r²SCAN gives antiperovskite Cu4N [Pm-3m] a unit cell volume of 56.02 Å³ and a number of formula units Z of 1.
PET-OMAD-S (machine-learned potential) gives TaW [Cmme] a conventional cell volume (8 atoms) of 132.8 Å³.
GGA-PBE gives PdCuSn2 [P3m1] a cell volume V (Z = 3) of 239.3 Å³ and a volume per atom of 19.94 Å³.
LDA predicts that CdBeSeTe [Pmm2] has a volume of the conventional unit cell (4 atoms) of 96.59 Å³.
r2SCANh gives CuV2O6 [P-1] a unit cell volume of 110.3 Å³ and a number of atoms in the cell of 9.
PET-OMAD-S (machine-learned potential) predicts that Pd2AgSn2 [P-3m1] has a unit cell volume of 96.07 Å³ and a number of formula units Z of 1.
r²SCAN predicts that Fe6Ga2N [P4/mmm] has a cell volume of 104.0 Å³, a number of atoms in the cell of 9 and a volume per atom of 11.56 Å³.
Hartree-Fock gives CdAlSbSe [R3m] a unit cell volume (hexagonal axes, 12 atoms) of 364.5 Å³ and a volume per atom of 30.37 Å³.